DFT results

MgZn3Al (P21/m) by r²SCAN => ratio of absorption cross-section to particle volume for a small sphere suspended in water at wavelengths of 400 to 700 nm 5.6 μm²/μm³, ratio of absorption cross-section to particle volume for a small sphere suspended in water at wavelengths of 700 to 1350 nm 2.2 μm²/μm³
Ru4FeV5 (P4/mmm) by r²SCAN => ρλ figure of merit along the worst transport axis 10.8 ×10⁻¹⁶ Ω m², spin polarization of the current 36 %
VCrI6 (C2/c) by r2SCAN + spin-orbit coupling => orbital magnetic moment of chromium with spins along the b axis 0.051 μ_B
Zr2Rh/SiGe(100) metal-semiconductor junction by r²SCAN => interfacial energy per unit area (γ_int) -0.52 J/m2
GaCoSc2C (P4/mmm) by r²SCAN => unscreened intraband plasma energy 3.17 eV, lowest bulk plasmon energy 15.49 eV, solar energy absorption of an opaque layer 47 %, luminous transmittance of a 10 nm thick film 25 %, average interband dielectric loss factor ε″ over the 800–2500 nm band 24
RbLi6(BO3)2F (Pnma) by r²SCAN => second-order elastic constant C44 15.1 GPa, second-order elastic constant C55 48.6 GPa, second-order elastic constant C66 19.4 GPa
Bi4SeS5 (C2/m) by r2SCAN+rVV10 => highest phonon frequency ω_max 293 cm⁻¹, highest zone-centre LO frequency 287 cm⁻¹
Ti2LaBa3O9 (P-3m1) by r²SCAN => number of 5p electrons per barium atom in filled states 5.9, mean energy of the filled barium 5p states measured from the Fermi level -10.78 eV, number of 5d electrons per lanthanum atom in filled states 1.3, mean energy of the filled lanthanum 5d states measured from the Fermi level -2.54 eV, number of 4f electrons per lanthanum atom in filled states 0.3, mean energy of the filled lanthanum 4f states measured from the Fermi level -1.49 eV
LaSbS2Br2 (P21/c) by LAK => ΔEf -1.52 eV per atom
Bi6MgO16S2 (C2), oxygen interstitial (O_i) by r2SCAN with HSE06 band edges (remark: further charges may be stable) => E(+2/+1) - E_VBM 0.56 eV, E_CBM - E(+2/+1) 3.74 eV, E(+1/0) - E_VBM 0.90 eV, E_CBM - E(+1/0) 3.40 eV, E(0/-2) - E_VBM 1.91 eV, E_CBM - E(0/-2) 2.39 eV
Ca2CdSbP (Cmc21) by HSE => calculated bandgap 1.03 eV
ScAg6F12 (R-3) by HSE => calculated lowest direct bandgap 0.22 eV
Zn3NaKO4 (Cm), (001) in-plane biaxial strain of +0.75% by GGA-PBEsol => strain energy Es 0.397 meV/atom, mean in-plane stress σ∥ (positive = tensile) 0.716 GPa
olivine-type SmNaGeO4 by r²SCAN => minimum Ge–O interatomic distance 1.73 Å, minimum Sm–O interatomic distance 2.28 Å, minimum Na–O interatomic distance 2.40 Å
RuAcO4Cl (C2/m) by r²SCAN => actinium electric field gradient (Vzz) 7.08 ×10²¹ V/m², quadrupole asymmetry parameter for actinium 0.22, ruthenium electric field gradient (Vzz) 1.62 ×10²¹ V/m², quadrupole asymmetry parameter for ruthenium 0.52, magnitude of the Ru quadrupole coupling constant 18.0 MHz, maximum ruthenium nuclear quadrupole resonance (NQR) frequency 5.16 MHz
Pb4GeTeS4 (R3m) by r2SCAN+rVV10 => mn* parallel to the (001) plane 0.22 m0, effective electron mass in the c direction 0.19 m0
Zn3K2S4 (Ibam) by r²SCAN => magnitude of the S quadrupole coupling constant 5.84 MHz, maximum sulfur nuclear quadrupole resonance (NQR) frequency 3.31 MHz
VZr2B6 (P6/mmm) by r²SCAN => electronic density of states at the Fermi level N(EF) 0.22 per eV per atom
clinopyroxene ZnSiO3 (C2/c) by r2SCAN+rVV10 (remark: no self-trapped carrier was found) => EST (electron) 0.00 eV
MnPd2O6 (P-31m), at 300 K by r2SCAN+rVV10 => frequency below which phonons contribute 50% of κL in 100 nm grains 143 cm⁻¹, frequency below which phonons contribute 90% of κL in 100 nm grains 286 cm⁻¹
wurtzite InSb, p-type conduction by r2SCAN + spin-orbit coupling (remark: The undoped crystal's own electrons and holes change the coefficient by 10 μV/K or more up to 10¹⁹ per cm³ at 300 K, up to 10¹⁹ at 600 K and up to 10¹⁹ at 900 K, and the second set's often at heavier doping and lower temperature too. Those values, of which some even have their sign reversed, hang on the gap, and on giving electrons and holes the same relaxation time. r2SCAN can close a real gap. HSE06 gives these bands a gap of 0.12 eV) => Seebeck coefficient S at T = 300 K and doping concentration 1e+18 cm⁻³ 47 μV K⁻¹, Seebeck coefficient S at T = 300 K and doping concentration 1e+19 cm⁻³ 154 μV K⁻¹, Seebeck coefficient S at T = 300 K and doping concentration 1e+20 cm⁻³ 75 μV K⁻¹
CrKP2S7 (C2) by r²SCAN => conduction-band density-of-states effective mass 6.1 m0, NC (300 K) 3.8e+20 per cm³, E(next same-spin CB) − E(lowest CB) 0.08 eV, hole effective mass 4.3 m0, m*_DOS,h 3.9 m0, Nv at 300 K 1.9e+20 per cm³
SnCdPb2Se4 (R3m) by optB88-vdW => ΔEf -0.55 eV per atom
Pd4PtMg(100) surface (Cmmm), d_slab = 7.8 Å by PET-OMat-S (machine-learned potential) => specific surface energy 1.48 J/m2
Al4Mg3As6S8Cl2 (P-3m1) by r2SCAN+rVV10 => mass density 3.10 g/cm^3, E_compound − E_competing phases 31 meV/atom, cohesive energy Ec 3.99 eV per atom
BiSnCs (P63mc) by r2SCAN+rVV10 => conduction-band density-of-states effective mass 0.46 m0, NC (300 K) 7.9e+18 per cm³, spacing of the two lowest CBs 0.25 eV, hole effective mass 0.19 m0, m*_DOS,h 0.65 m0, Nv at 300 K 1.3e+19 per cm³
PtSeTe (P-3m1) by optB88-vdW => electronic density of states near the Fermi level (within about 0.2 eV) 0.390 states/eV per atom
monoclinic Al2SrO4, hydrogen interstitial defect (H_i) by HSE => E(+1/-1) - E_VBM 4.16 eV, E_CBM - E(+1/-1) 1.79 eV
ordered KBr0.625Cl0.375 (R-3m) by r2SCAN+rVV10 => VB1–VB2 splitting 0.00 eV
AuAg3Ba6 (P21/m) by r²SCAN => ΔEf -0.29 eV per atom
CaCTeO5 (Pbca) by r²SCAN => calcium electric field gradient (Vzz) 1.80 ×10²¹ V/m², quadrupole asymmetry parameter for calcium 0.67, magnitude of the Ca quadrupole coupling constant 1.78 MHz, maximum calcium nuclear quadrupole resonance (NQR) frequency 0.363 MHz, carbon electric field gradient (Vzz) 2.99 ×10²¹ V/m², quadrupole asymmetry parameter for carbon 0.24
Ge6Si3C (Cm), bismuth replacing germanium (Bi_Ge) (site 3 of 6), 1 out of 18 by r2SCAN+SOC => electronic density of states near the Fermi level (within about 0.4 eV) 0.171 states/eV per atom